First-principles data

r²SCAN run on PuSi2 [P6/mmm] finished: DOS at the Fermi level (SOC included) = 0.52 per eV per atom
r²SCAN run on tetragonal Sr2CuAu4Zn3 [P-4m2] finished: DOS at the Fermi level (SOC included) = 0.43 per eV per atom
r²SCAN run on BaAu12Al6 [R-3m] finished: DOS at the Fermi level (SOC included) = 0.28 per eV per atom
r²SCAN run on tetragonal Ta2NbV [P4/mmm] finished: DOS at the Fermi level (SOC included) = 1.23 per eV per atom, E_coh (SOC) = 6.50 eV atom⁻¹
r²SCAN run on ScPt3Ga3 [R-3] finished: DOS at the Fermi level (SOC included) = 0.26 per eV per atom
r²SCAN run on orthorhombic Ca2Pt2Al [Immm] finished: DOS at the Fermi level (SOC included) = 0.36 per eV per atom, E_coh (SOC) = 4.65 eV atom⁻¹
r²SCAN run on monoclinic CaAgAu [C2/m] finished: DOS at the Fermi level (SOC included) = 0.33 per eV per atom
r²SCAN run on tetragonal Ba2AgAu4Sn3 [P-4m2] finished: DOS at the Fermi level (SOC included) = 0.39 per eV per atom
r²SCAN+U+rVV10 run on triclinic PbCu2MnCl8 [P-1] finished: DOS at the Fermi level (SOC included) = 0.31 per eV per atom
r²SCAN run on tetragonal BaPdAuAl2 [P4/nmm] finished: DOS at the Fermi level (SOC included) = 0.44 per eV per atom
r²SCAN run on monoclinic Sc6TeSe3S2 [C2/m] finished: DOS at the Fermi level (SOC included) = 0.58 per eV per atom
r²SCAN run on CoIrZn [I4mm] finished: DOS at the Fermi level (SOC included) = 0.42 per eV per atom, E_coh (SOC) = 4.22 eV atom⁻¹
r²SCAN run on TiWNi6 [P-6m2] finished: DOS at the Fermi level (SOC included) = 0.41 per eV per atom, E_coh (SOC) = 5.20 eV atom⁻¹
r²SCAN run on RhIrSe6 [P-1] finished: DOS at the Fermi level (SOC included) = 0.014 per eV per atom
r²SCAN run on cubic Ra2CrH6 [Fm-3m] finished: DOS at the Fermi level (SOC included) = 0.31 per eV per atom
r²SCAN run on tetragonal Au4Zn3Ga [I4/mmm] finished: DOS at the Fermi level (SOC included) = 0.22 per eV per atom
r²SCAN run on monoclinic Hf2Pd3Au4 [C2/m] finished: DOS at the Fermi level (SOC included) = 0.29 per eV per atom
r²SCAN run on orthorhombic Cu3SbSe4 [Pmn21] finished: DOS at the Fermi level (SOC included) = 0.24 per eV per atom
r²SCAN run on orthorhombic Sc3Pt [Pnma] finished: DOS at the Fermi level (SOC included) = 1.12 per eV per atom, E_coh (SOC) = 5.06 eV atom⁻¹
r²SCAN+rVV10 run on hexagonal Ba2CuAuP2 [P-6m2] finished: DOS at the Fermi level (SOC included) = 0.13 per eV per atom
r²SCAN+rVV10 run on tetragonal Cs2NpSe4 [I4/mmm] finished: DOS at the Fermi level (SOC included) = 0.60 per eV per atom
r²SCAN run on tetragonal WNi12Al3 [P4/mmm] finished: DOS at the Fermi level (SOC included) = 0.36 per eV per atom, E_coh (SOC) = 4.91 eV atom⁻¹
r²SCAN run on orthorhombic Sr2PtSn3 [Fmmm] finished: DOS at the Fermi level (SOC included) = 0.40 per eV per atom
r²SCAN run on tetragonal SrPd9Sb2 [I41/amd] finished: DOS at the Fermi level (SOC included) = 0.42 per eV per atom
r²SCAN+rVV10 run on monoclinic Rb2PaUSe4 [P2/m] finished: DOS at the Fermi level (SOC included) = 0.42 per eV per atom
r²SCAN run on Ta2Fe3Ru [P63/mmc] finished: DOS at the Fermi level (SOC included) = 0.94 per eV per atom, E_coh (SOC) = 5.96 eV atom⁻¹
r²SCAN+rVV10 run on AgHg2BSe4 [I-4] finished: DOS at the Fermi level (SOC included) = 0.004 per eV per atom
r²SCAN run on cubic PtSbSe [P213] finished: DOS at the Fermi level (SOC included) = 0.46 per eV per atom
r²SCAN run on monoclinic Yb2YSbO6 [P21/c] finished: DOS at the Fermi level (SOC included) = 0.80 per eV per atom
r²SCAN run on IrGa5 [I4/mcm] finished: DOS at the Fermi level (SOC included) = 0.32 per eV per atom
r²SCAN run on Fe2IrPt9 [P4/mmm] finished: DOS at the Fermi level (SOC included) = 0.94 per eV per atom, E_coh (SOC) = 5.31 eV atom⁻¹
r²SCAN run on monoclinic LaTh5S6 [C2/m] finished: DOS at the Fermi level (SOC included) = 0.58 per eV per atom